DFT-r2SCAN run on YK2BiSeS3 [Pm] finished: lowest zone-center optical phonon frequency (negative if imaginary) = 44.20 cm-1, ⟨ε∞⟩ = 5.636, static refractive index n(0) averaged over directions = 2.374
MACE-MPA-0 (machine-learned potential) run on VSi2 (vanadium disilicide) [Fddd] finished: lowest zone-center optical phonon frequency (negative if imaginary) = 200.5 cm-1